DFT results

r2SCAN gives orthorhombic ordered Hf0.25Zr0.75 (Pmm2, #25) an average DOS within approximately ±0.2 eV of the Fermi level of 0.824 states/eV per atom, a Drude plasma energy ħω_p averaged over directions of 3.878 eV and a direction-averaged ρλ of 15.71 10⁻¹⁶ Ω m².

r2SCAN gives tetragonal Sc2RhGa2 (P4/mbm, #127) a volume-normalized absorption cross section of a small nanosphere in water (400–700 nm) of 16 μm²/μm³ and a volume-normalized absorption cross section of a small nanosphere in water (700–1350 nm) of 5.5 μm²/μm³.

r2SCAN+U gives MnCrTi(PO4)3 (R3c) (at 300 K) a κ_L ∥ a (within one 100 nm grain) of 2.5 W/m-K, an intragrain lattice thermal conductivity along b for a grain size of 100 nm of 2.5 W/m-K and a c-axis κ_ph within one 100 nm crystallite of 2.2 W/m-K.

r2SCAN gives monoclinic Ba2LuO5 (P2, #3) an E_form of -2.66 eV atom⁻¹.

r2SCAN gives tetragonal Hf4ZrN4 (I4/m, #87) a partial DOS of Hf 5d states at E_F per eV and Hf atom of 0.51, a partial DOS of Zr 4d states at E_F per eV and Zr atom of 0.99 and a partial DOS of N 2p states at E_F per eV and N atom of 0.12.

r2SCAN with hybrid band edges predicts that ML MoTe2 with a Mg0.8Nb0.2O1.11N0.12 overlayer (remark: a learned potential made the glass; this method failed its lab check) has a conduction band offset ΔE_c (positive if lower in MoTe2) of 2.104 eV and a valence band offset ΔE_v (positive if lower in Mg0.8Nb0.2O1.11N0.12) of 1.933 eV.

r2SCAN with HSE06 band edges predicts that nickel incorporated on the magnesium sublattice (Ni_Mg) in spinel Y2MgS4 (Fd-3m, #227) (at the chemical potential limit most favorable to the defect) has a formation energy at the VBM for charge state -2 of 6.74 eV.

r2SCAN gives Sr2CuRhO6 (I4/m) a mean-field transition temperature T_MF of 517 K and a spin-wave bandwidth of 305 meV.

r2SCAN predicts that iron incorporated on the indium site (Fe_In) in melt-quenched amorphous InGaZnO4 (site-averaged, E_F at the VBM, referenced to bcc Fe and tetragonal In) (remark: the same calculation in HSE06 failed its lab check; a learned potential made the glass) has a ΔE_f (charge state +1) of 0.09 eV, a ΔE_f (charge state 0) of 0.60 eV and a ΔE_f (charge state -1) of 2.84 eV.

r2SCAN+rVV10 predicts that PdSiSe3 (C2/m) has an elastic shear modulus of 12.5 GPa, an elastic modulus of 32.4 GPa, a Poisson's ratio of 0.29, a crystallographic density D_x of 5.17 g/cc, a bulk modulus of elasticity of 21.4 GPa and an A^U of 4.9.

PBEsol predicts that tetragonal CaTiPt2Ge (I-4m2, #119) has an atomic volume of 18.6 Å3/atom.

r2SCAN gives cubic MnAu7 (Fm-3m, #225) a magnetization M of 0.00 μB per atom.

r2SCAN+rVV10 predicts that amorphous Zr89Hf11 oxide (remark: a learned potential made the glass) has a minimum thermal conductivity κ_min at 300 K from the Cahill model of 1.0 W/m-K, a Cahill-Pohl minimum thermal conductivity at high temperature of 1.2 W/m-K, a longitudinal sound velocity of 5.72 km/s and a shear wave velocity of 2.92 km/s.

r2SCAN+rVV10 shifted to the HSE06 gap gives Rb3PrTb2Te6 (C2/m) a long-wavelength refractive index of 2.48, an ε_inf of 6.14, a refractive index at a wavelength of 589 nm of 2.79, a static electronic birefringence of 0.163, a birefringence at a wavelength of 589 nm of 0.302 and an E_onset (direct absorption, α = 1/μm) of 2.74 eV.

r2SCAN gives arsenic incorporated on the selenium sublattice (As_Se) (next to 2 Hg and 2 Zn) in monoclinic HgZn2SSe2 (Cm, #8) (sublattice concentration 1/12) a length of lattice vector a of 13.48 Å, a unit-cell parameter b of 3.983 Å, a length of lattice vector c of 5.816 Å, an average distance from the dopant site to its 4 nearest neighbors of 2.481 Å and a relative change in mean atomic volume of -0.202 %.

r2SCAN+rVV10 predicts that melt-quenched amorphous zinc tungsten germanium oxide (Zn0.68W0.2Ge0.12O1.52) (remark: a learned potential made the glass; this method failed its lab check; its conductivities tend to be low) has an Allen–Feldman thermal conductivity κ_AF at T = 100 K of 0.383 W/m-K, an Allen–Feldman thermal conductivity κ_AF at T = 150 K of 0.484 W/m-K, an Allen–Feldman thermal conductivity κ_AF at T = 200 K of 0.548 W/m-K, an Allen–Feldman thermal conductivity κ_AF at T = 250 K of 0.592 W/m-K, an Allen–Feldman thermal conductivity κ_AF at T = 400 K of 0.663 W/m-K and an Allen–Feldman thermal conductivity κ_AF at T = 500 K of 0.685 W/m-K.

r2SCAN gives monoclinic YMg11Zn (C2/m, #12) an yttrium electric field gradient (V_zz) of 1.70 ×10²¹ V/m², a η of the EFG at Y of 0.74, a zinc electric field gradient (V_zz) of -1.57 ×10²¹ V/m², a η of the EFG at Zn of 0.41, a magnitude of e²qQ/h at the Zn site of 4.62 MHz and a max. NQR freq. (Zn) of 1.34 MHz.

r2SCAN+rVV10 gives Fd-3m Bi2Ir2O7(100) on P21/c La2SiO5(100) a closest atomic contact across the interface of 2.18 Å and an interface dipole barrier of 1.25 eV.

r2SCAN+rVV10 predicts that orthorhombic K2PtP2 (Cmcm, #63) has an energy above the hull (EAH) of 29 meV atom⁻¹, an E_coh of 3.64 eV atom⁻¹, a crystallographic density D_x of 4.33 g/cc and a formation enthalpy with spin-orbit coupling of -0.616 eV atom⁻¹.

r2SCAN predicts that the 237Np Mössbauer spectrum of Rb2Rh2NpS6 (C2/m) has a Np isomer shift relative to NpAl2 of -6 mm/s.

r2SCAN+U+rVV10 gives monoclinic Co(SO4)2 (C2/m, #12) an elastic modulus c46 of -1.9 GPa.

r2SCAN+SOC gives CrFe4Pt (F-43m) an orbital moment per Cr atom (M ∥ a) of 0.015 μ_B, an orbital moment per Fe atom (M ∥ a) of 0.040 μ_B and an orbital moment per Pt atom (M ∥ a) of 0.083 μ_B.

r2SCAN with the coupling to phonons gives orthorhombic YPdGa2 (Cmcm, #63) an electronic specific heat coefficient γ calculated with r2SCAN of 4.80 mJ/(mol K²).

r2SCAN gives Na3Mn2NpS6 (C2/m) a net magnetization of 0.57 T and a spin polarization at the Fermi level of 100 %.